compound  space group  functional  result
LaMg2Ga4  Immm  r2SCAN  mean Bader charge (La) 1.41 e; mean Bader charge (Mg) 1.50 e; mean Bader charge (Ga) -1.10 e
Sc2HfRh3Si3  Amm2  r2SCAN  mean Bader charge (Sc) 1.59 e; mean Bader charge (Hf) 1.68 e; mean Bader charge (Rh) -1.07 e; mean Bader charge (Si) -0.56 e
Pm2(CN2)S2  C2/m  r2SCAN  mean Bader charge (Pm) 2.06 e; mean Bader charge (C) 1.78 e; mean Bader charge (N) -1.65 e; mean Bader charge (S) -1.30 e
Sc3Ru5Si2  P4/mbm  r2SCAN  mean Bader charge (Sc) 1.58 e; mean Bader charge (Ru) -1.25 e; mean Bader charge (Si) 0.75 e
TlFe(SeO4)2  R-3  r2SCAN+U  mean Bader charge (Tl) 0.87 e; mean Bader charge (Fe) 2.05 e; mean Bader charge (Se) 2.99 e; mean Bader charge (O) -1.11 e
Ag2Au6In  C2/m  r2SCAN  mean Bader charge (Ag) 0.21 e; mean Bader charge (Au) -0.21 e; mean Bader charge (In) 0.84 e
Y2Ni3Al9  Cmcm  r2SCAN  mean Bader charge (Y) 1.40 e; mean Bader charge (Ni) -3.01 e; mean Bader charge (Al) 0.69 e
Fe6Pd5Au  Immm  r2SCAN  mean Bader charge (Fe) 0.59 e; mean Bader charge (Pd) -0.55 e; mean Bader charge (Au) -0.78 e